DFT results

When Co2HfV (P4/mmm) is calculated with WC (remark: doubtful: it includes the strain energy of another functional's geometry), the energy of mixing from CoV and CoHf in the Pm-3m structure is 73.20 meV/atom.